r2SCAN meta-GGA run on BaNbO2(AsO4) (P2_1/c, monoclinic) finished: highest polar LO phonon frequency = 927 1/cm
r²SCAN+rVV10 shifted to the HSE06 gap run on PbTmInCl6 (P-31c, trigonal) finished: ordinary refractive index at 589 nm = 1.98, real part of the refractive index for E ∥ c at 589 nm = 1.93